{"formula": "La6ZnSi2", "sg": "Immm", "xc": "r²SCAN with the coupling to phonons", "γ (r2SCAN, with SOC correction if any) [mJ/(mol K²)]": 21.26}
{"formula": "C₂H₄LiO₅P", "sg": "P2₁/c", "case": "(010) surface plane, outermost layer H, subsurface Li", "xc": "r²SCAN+rVV10", "average surface stress (f_xx + f_yy)/2 (positive in tension) [N/m]": 0.0}
{"formula": "GeO₆S₂", "sg": "P2₁/c", "case": "F_O defect, site 4e at 0.3 0.72 0.59, in the growth that favours it most", "xc": "r²SCAN with HSE06 band edges", "defect formation enthalpy with the Fermi energy at midgap [eV]": 1.11}
{"formula": "BaCuScTeSe2", "sg": "Cmcm", "xc": "r²SCAN + spin-orbit coupling", "remark": "The undoped crystal's own electrons and holes change the coefficient by 10 μV/K or more up to 10¹⁸ per cm³ at 600 K and up to 10¹⁹ at 900 K, and the second set's often at heavier doping and lower temperature too. Those values hang on the gap, and on giving electrons and holes the same relaxation time. r2SCAN usually makes a gap too narrow. HSE06 gives these bands a gap of 0.93 eV", "S_a (undoped, 300 K) [μV K⁻¹]": 236, "S_a (undoped, 600 K) [μV K⁻¹]": 86, "S_a (undoped, 900 K) [μV K⁻¹]": 29, "undoped thermopower at 300 K with ∇T along b [μV K⁻¹]": -222, "undoped thermopower at 600 K with ∇T along b [μV K⁻¹]": -244, "undoped thermopower at 900 K with ∇T along b [μV K⁻¹]": -221}
{"formula": "amorphous As36Ga28Se36", "xc": "r²SCAN+rVV10", "remark": "a learned potential made the glass; this method failed its lab check; its conductivities tend to be low", "Allen-Feldman thermal conductivity at 600 K [W/m·K]": 0.221}
{"formula": "Ca₆FO₅", "sg": "C2/m", "xc": "DFT (r2SCAN)", "elastic constant C11 [GPa]": 197, "elastic constant C12 [GPa]": 54.1, "elastic constant C13 [GPa]": 58.7, "elastic constant C22 [GPa]": 199, "elastic constant C23 [GPa]": 59.3, "elastic constant C33 [GPa]": 194}
{"formula": "Ba2SrCaTe4", "sg": "P2/m", "xc": "r²SCAN+rVV10", "E_hull [meV atom⁻¹]": 21, "E_coh [eV atom⁻¹]": 4.36, "crystal density [g/cm3]": 4.90, "E_form (SOC) [eV atom⁻¹]": -2.020}
{"formula": "amorphous Fe₀.₆₄Sc₀.₀₇B₀.₂₉ alloy", "xc": "DFT (r2SCAN)", "remark": "a learned potential made the glass; this method failed its lab check", "phonon thermal conductivity at 300 K [W/m·K]": 0.83}
{"formula": "BiCa₂SbZr₂", "sg": "P4mm", "xc": "r²SCAN+rVV10", "N(E_F) including spin-orbit coupling [per eV per atom]": 0.27}
{"formula": "GaMnSn", "sg": "I4mm", "xc": "LDA (VWN)", "electronic DOS in a window of about ±0.4 eV centered on the Fermi energy [states/eV per atom]": 0.734, "maximum spin magnetic moment on a single atom [μ_B]": 3.114}
{"formula": "GeSc₄Te₄", "sg": "C2/m", "case": "temperature: 300, mass of: Sc, mass: 127.6", "xc": "Boltzmann equation in r²SCAN+rVV10, with Sc's mass set to 127.6", "remark": "without scattering by electrons", "κ_l,avg (300 K, BTE, r2SCAN, mass of one element modified) [W/m·K]": 4.18, "largest principal value of the r2SCAN BTE lattice thermal conductivity tensor at 300 K with the mass of one element artificially altered [W/m·K]": 5.60, "minimum over directions of the lattice thermal conductivity κ_l at 300 K from r2SCAN Boltzmann transport with mass substitution on one element [W/m·K]": 3.38, "κ_L,max/κ_L,min at 300 K (r²SCAN, BTE, mass of one element modified)": 1.66, "mean phonon thermal conductivity of the isotopically pure crystal at 300 K from the Boltzmann transport equation in r2SCAN, with the mass of one element altered [W/m·K]": 4.25, "lattice thermal conductivity along the a axis at 300 K from the Boltzmann transport equation in r2SCAN with the atomic mass of one element changed [W/m·K]": 3.39}
{"formula": "MgS₃Zn₂", "sg": "Cmc2₁", "xc": "DD-RSH-CAM with spin-orbit coupling", "computed band gap [eV]": 4.63}
{"formula": "As₂Fe₂SeTe", "sg": "P1̄", "xc": "DFT (r2SCAN)", "enthalpy of formation [eV atom⁻¹]": -0.18}
{"formula": "Er3FeSi3", "sg": "C2/m", "xc": "DFT (r2SCAN)", "M_tot (excl. 4f) [μB per formula unit]": 0.00}
{"formula": "beta-Na₂S₂", "case": "p-type carriers", "xc": "HSE06 + spin-orbit coupling", "thermopower S with 1e+18 carriers/cm³ at 300 K [μV K⁻¹]": 652, "thermopower S with 1e+19 carriers/cm³ at 300 K [μV K⁻¹]": 455, "thermopower S with 1e+20 carriers/cm³ at 300 K [μV K⁻¹]": 270, "thermopower S with 1e+21 carriers/cm³ at 300 K [μV K⁻¹]": 120}
{"formula": "ErGeNi", "sg": "Pnma", "xc": "DFT (r2SCAN)", "resistivity–mean free path product along the worst axis [×10⁻¹⁶ Ω m²]": 22.8}